Crystal, Space group, Method, Result
Mg3Pd4Sn, I4/mmm, r²SCAN, palladium 4d density of states at the Fermi energy per eV per palladium atom 0.22; tin 5s density of states at the Fermi energy per eV per tin atom 0.088; tin 5p density of states at the Fermi energy per eV per tin atom 0.61
As1 Au1 Sb2, "Pmm2, #25", r²SCAN, gold 5d density of states at the Fermi energy per eV per gold atom 0.11; antimony 5s density of states at the Fermi energy per eV per antimony atom 0.036; antimony 5p density of states at the Fermi energy per eV per antimony atom 0.39; arsenic 4s density of states at the Fermi energy per eV per arsenic atom 0.022; arsenic 4p density of states at the Fermi energy per eV per arsenic atom 0.14
HfMo2Be9, R-3m, r²SCAN, hafnium 5d density of states at the Fermi energy per eV per hafnium atom 0.28; molybdenum 4d density of states at the Fermi energy per eV per molybdenum atom 0.19
Hf1 Nb2 Zn1, "P4/mmm, #123", r²SCAN, hafnium 5d density of states at the Fermi energy per eV per hafnium atom 0.78; niobium 4d density of states at the Fermi energy per eV per niobium atom 0.83; zinc 3d density of states at the Fermi energy per eV per zinc atom 0.017